First-principles data

formula & space group & system & observed & functional & remark & result \\
\hline
Na$_3$Sm$_2$Tl$_4$ & P$\bar{3}$m1 & - & - & r2SCAN meta-GGA & 4f moments left out & total magnetic moment per atom 0.00 μB per atom \\
RhPSe & P213 & - & density = 7.26 g/cm³ (pyrite type, 298 K, ordered, X-ray density) & r2SCAN+rVV10 & - & mass per unit volume 7.21 g/cm³; E$_{coh}$ 4.78 eV atom⁻¹ \\
Mg2OsSi & P63/mmc & - & - & r2SCAN meta-GGA & - & mass per unit volume 6.61 g/cm³; E$_{coh}$ 4.31 eV atom⁻¹; D(E$_F$) 0.545 per eV per atom \\
PdSi$_3$P$_4$ & I$\bar{4}$2m & - & - & r2SCAN, of the electrons alone, at long wavelengths & - & optical anisotropy Δn 0.189; refractive index n 4.045 \\
B3P2N & Imm2 & - & - & PET-OMAD-S (machine-learned potential) & - & bulk modulus B 202 GPa \\
Co$_2$Mn$_3$F$_{10}$ & C2 & - & - & r2SCAN+U & - & total magnetic moment per atom 0.07 μB per atom \\
ordered Sc$_{0.5}$In$_{0.5}$N & P4/mmm & -2% equibiaxial strain in (001) & - & DFT (PBEsol) & - & frequency of the lowest Γ-point optical mode (negative values denote imaginary frequencies) 156.9 cm⁻¹ \\
La$_2$SbN & P4/nmm & - & - & r2SCAN with spin-orbit coupling & - & E$_{inv}$ (r2SCAN, negative for inverted bands) -0.13 eV \\